Computed values

vdW-DF3-opt2 predicts that ZnBeO2 (Pna21, No. 33) has a total spin moment per formula unit of 0.00 μB.
GGA-PBEsol gives Hg3BO3 (R-3) a total spin moment per formula unit of 0.00 μB.
rev-vdW-DF2 gives SbFeO3 (P4mm, No. 99) a total spin moment per formula unit of 0.00 μB.
r²SCAN predicts that Na2Lu4Si9ON16 (Cm, No. 8) has a total spin moment per formula unit of 0.00 μB.
r²SCAN predicts that GeSi2O6 (C2/c, No. 15) has a total spin moment per formula unit of 0.00 μB.
GGA-PBEsol predicts that MnZrO3 (R3c) (remark: not the ground state) has a total spin moment per formula unit of 5.0 μB.
GGA-PBEsol predicts that Mn3Ag2Zn5 (P4/mmm, No. 123) (remark: another spin order may be lower) has a total spin moment per formula unit of 8.23 μB.
r2SCAN+rVV10 gives Fe2Al2Se5 (P-3m1) (remark: the magnetic order is undecided) a total spin moment per formula unit of 0.00 μB.
r2SCAN+rVV10 predicts that TiTa2Se4 (C2/m, No. 12) (remark: the magnetic order is undecided) has a total spin moment per formula unit of 1.3 μB.
r²SCAN predicts that Li2Se2 (P-1) has a total spin moment per formula unit of 0.00 μB.
GGA-PBEsol predicts that Co3Ni2Cu (P4mm, No. 99) (remark: another spin order may be lower) has a total spin moment per formula unit of 5.89 μB.
r²SCAN predicts that Ti2TcPt (Fm-3m, No. 225) has a total spin moment per formula unit of 0.00 μB.
r²SCAN predicts that WCoNi2 (Cmcm, No. 63) has a total spin moment per formula unit of 0.00 μB.
r²SCAN gives Ag2HgSiSeS3 (Pc, No. 7) a total spin moment per formula unit of 0.00 μB.
r²SCAN predicts that Eu3Re2O10 (C2/m) has a total spin moment per formula unit of 19.00 μB.
r²SCAN gives MoFe2Ni (P4/mmm, No. 123) a total spin moment per formula unit of 2.18 μB.